Simulation summary

r²SCAN predicts that Cs5HBr3F (space group Cm, no. 8) has a volume of the conventional unit cell of 819.9 Å³ and a number of formula units Z of 2.

r²SCAN+D3(BJ)-ATM gives Pt5Cu4 (space group I4/mmm) a cell volume V of 246.5 Å³ and a number of atoms in the cell of 18.

r²SCAN predicts that CoPt3 (space group Pm-3m, no. 221) has a unit-cell volume of 58.00 Å³ and a number of atoms in the cell of 4.

PET-MAD-S 1.6 (machine-learned potential) predicts that hexagonal LiO has a volume of the conventional unit cell (8 atoms) of 63.04 Å³ and a volume per atom of 7.880 Å³.

r²SCAN gives Ag8Si (space group C2/m, no. 12) a unit cell volume of 305.6 Å³ and a number of atoms in the cell of 18.

HSE06+D3(BJ) gives Al2S3 (space group C2/m, no. 12) a conventional cell volume of 431.4 Å³, a number of formula units Z of 4 and a volume per atom of 21.57 Å³.

GGA-PBE predicts that CsAuSe (space group Cmcm) has a cell volume V (Z = 4) of 474.4 Å³.

r²SCAN predicts that Ta4MoFe (space group P4/mmm) has a unit-cell volume (Z = 1) of 98.22 Å³.

r²SCAN+SOC gives rocksalt YSe (space group Fm-3m, no. 225) a conventional cell volume of 191.1 Å³ and a number of atoms in the cell of 8.

GGA-PBE gives YMgIn (space group P-62m, no. 189) a cell volume (Z = 3) of 230.8 Å³.

r²SCAN+rVV10 gives La2HfO4 (space group P3m1) a volume of the conventional unit cell (56 atoms) of 964.3 Å³ and a volume per atom of 17.22 Å³.

r²SCAN gives Ba2CuSe3 (space group Immm, no. 71) a volume of the conventional unit cell (12 atoms) of 363.7 Å³.